β-TeO2 (space group Pbca) | r2SCAN+rVV10 | electrons per atom (filled shells, Te 5s) 1.5 | band centre from the valence band top (filled shells, Te 5s) -8.86 eV | electrons per atom (filled shells, Te 5p) 1.9 | band centre from the valence band top (filled shells, Te 5p) -4.69 eV | electrons per atom (filled shells, O 2p) 4.9 | band centre from the valence band top (filled shells, O 2p) -3.25 eV
FeTaSe4 (space group Pmn21) | r2SCAN+rVV10 | electrons per atom (filled shells, Fe 3d) 6.7 | band centre from the Fermi level (filled shells, Fe 3d) -2.41 eV | electrons per atom (filled shells, Ta 5d) 3.8 | electrons per atom (filled shells, Se 4p) 4.3 | band centre from the Fermi level (filled shells, Se 4p) -3.46 eV
Sc2ZrZn9 (space group R-3m) | r²SCAN | electrons per atom (filled shells, Sc 3d) 2.2 | band centre from the Fermi level (filled shells, Sc 3d) -1.44 eV | electrons per atom (filled shells, Zr 4d) 3.7 | band centre from the Fermi level (filled shells, Zr 4d) -1.62 eV | electrons per atom (filled shells, Zn 3d) 10 | band centre from the Fermi level (filled shells, Zn 3d) -7.60 eV
Ce2AuP2O (space group P-1) | r²SCAN | electrons per atom (filled shells, Ce 5d) 1.7 | band centre from the valence band top (filled shells, Ce 5d) -3.91 eV | electrons per atom (filled shells, Ce 4f) 1.2 | band centre from the valence band top (filled shells, Ce 4f) -0.41 eV | electrons per atom (filled shells, Au 5d) 9.5 | band centre from the valence band top (filled shells, Au 5d) -5.56 eV